DFT results

When C-type gallium metaphosphate is calculated with r²SCAN, the shear modulus μ is 55 GPa and the Young's modulus (Y) is 130 GPa.
When BaNb4O6(100) (P4/mmm) covered by diiron boride (101) (I4/mcm) is calculated with r2SCAN+rVV10, the ideal work of separation is 3.16 J/m², the shortest nearest-neighbour distance across the interface is 1.94 Å and the CPD is 0.921 eV.
We ran r2SCAN+rVV10 on BiCoLa4Sb (space group Cmcm) and found that its DOS at EF with SOC is 0.73 per eV per atom.
We ran r²SCAN on Al2K2Sb2O7 (space group P-3m1) (at 300 K) and found that its median phonon group velocity (heat-carrying modes) is 3.1 km s⁻¹.
When K2CaSe2 (space group P-3m1) (+0.8% biaxial strain in the (10-10) plane) is calculated with GLLB-SC (remark: doubtful), the reciprocal of the direction-averaged inverse hole effective mass is 3.247 m_e.
We ran r2SCAN+rVV10 on amorphous Ge0.24As0.1Te0.42Se0.24 (remark: a learned potential made the glass) and found that its cv (harmonic, 500 K) is 0.252 J g⁻¹ K⁻¹ and its cv (harmonic, 600 K) is 0.253 J g⁻¹ K⁻¹.
We ran r2SCAN+SOC on hole transport in Ga4Ba3O9 (space group P-1) (remark: The holes are so heavy that they may hop rather than move in bands, which the calculation assumes) and found that its thermopower at 300 K for a doping level of 1e+18 cm⁻³ is 724 uV/K, its thermopower at 300 K for a doping level of 1e+19 cm⁻³ is 525 uV/K, its thermopower at 300 K for a doping level of 1e+20 cm⁻³ is 327 uV/K and its thermopower at 300 K for a doping level of 1e+21 cm⁻³ is 133 uV/K.
We ran r2SCAN+SOC on electrons in TlClO3 (space group R3m) and found that its thermopower at 300 K for a doping level of 1e+18 cm⁻³ is -629 uV/K, its thermopower at 300 K for a doping level of 1e+19 cm⁻³ is -432 uV/K, its thermopower at 300 K for a doping level of 1e+20 cm⁻³ is -244 uV/K and its thermopower at 300 K for a doping level of 1e+21 cm⁻³ is -97 uV/K.
When TlGeClF2 (space group P2_1/m) is calculated with r2SCAN+SOC, the electronic band gap at the r2SCAN+SOC level is 3.58 eV.
We ran HSE06 on C12H6N4 (space group P2_1/c) and found that its calculated band gap Eg is 4.14 eV.
When Ga2AlZn3Y6 (space group Immm) is calculated with HSE06, the calculated band gap Eg is 0.00 eV.
When Zn3Ag (space group Pmm2) is calculated with r²SCAN, the optical absorption per unit volume of a small spherical particle in water between 400 and 700 nm is 8.8 μm²/μm³ and the optical absorption per unit volume of a small spherical particle in water between 700 and 1350 nm is 4.0 μm²/μm³.